DFT results

Crystal	Symmetry	Method	Remark	Total magnetic moment per formula unit [μB]
Co₂NiIrAl₄	Pmm2	LDA	-	0.00
L12 Ni₃Pd	Pm-3m	PBE	-	2.45
SrMnSb₂	P4/nmm	r2SCAN	-	0.00
CdSb₂Se₂S₂	R-3m	r2SCAN+D4	-	0.00
Ba₂FeSbO₆	R-3m	r2SCAN	-	0.00
SrVF6	Fm-3m	r2SCAN+SOC	-	1.00
AgBSe₂	I-42d	r2SCAN	-	0.00
Cs₂PdBi₂	Cmcm	r2SCAN+rVV10	-	0.00
Ba2FeSiO6	P21	r2SCAN	-	0.00
CsIOF₄	Pnma	r2SCAN	-	0.00
CsRb2BiO4	Pmn21	r2SCAN+rVV10	-	0.00
rhombohedral LaFeO₃	R-3c	r2SCAN+SOC	other calculations of this phase find no net moment	4.91
LaY2Co4Ga2	C2/m	GAM	-	4.21
Heusler Pd₂HfGa	-	r2SCAN	-	0.00
Co₆Fe₃Al₂In	Immm	r2SCAN+rVV10	another spin order may be lower	15.43
Fe₇Al₃	R-3m	r2SCAN+rVV10	-	16.93
MnNi3Ga2	P-3m1	LDA	other calculations of this phase find no net moment	3.59
half-Heusler NbFeSb	-	r2SCAN	-	0.00
Rb₂MgCrF₆	P4/mmm	HSE06	-	0.00
VMnCoNi	Pmmm	PBEsol+SOC	doubtful; another spin order may be lower	1.56
V3B2O8	C2/m	PBE	-	5.00
TiBi	P4/nmm	r2SCAN+rVV10	-	0.00
Pd6Zn7	Immm	r2SCAN	-	0.00
AgAu(SeO₄)₂	P-1	r2SCAN+rVV10	-	0.00